PET-OMAD-S (machine-learned potential) gives Nb4C5 (space group I4/m) a unit-cell volume (18 atoms) of 211.9 Å³ and a volume per atom of 11.77 Å³.

PET-MAD-S 1.6 (machine-learned potential) gives Cs3RbAu2P2 (cesium rubidium gold phosphide) (space group No. 6) a unit-cell volume of 274.0 Å³ and a number of formula units Z of 1.

DFT (LDA) gives TiGe (space group P4/mmm) a unit-cell volume of 29.81 Å³, a number of formula units Z of 1 and a volume per atom of 14.90 Å³.

MACE-MPA-0 (machine-learned potential) predicts that Gd4BiSbO4 (space group No. 123) has a unit-cell volume of 207.8 Å³ and a number of atoms in the cell of 10.

DFT-r2SCAN predicts that Mg2Be4SeS5 (space group No. 1) has a unit-cell volume of 208.4 Å³ and a number of formula units Z of 1.

DFT-r2SCAN predicts that Ca2LaTaO6 (calcium lanthanum tantalum oxide) (space group No. 12) has a unit-cell volume of 285.8 Å³, a number of atoms in the cell of 20 and a volume per atom of 14.29 Å³.

EAM (force field) gives Ta4WMo3 (space group Fmmm) a unit-cell volume of 1071 Å³ and a number of formula units Z of 8.

DFT-HSE06 predicts that Na3LuBr6 (sodium lutetium bromide) (space group No. 146) has a unit-cell volume (hexagonal axes, 30 atoms) of 931.7 Å³.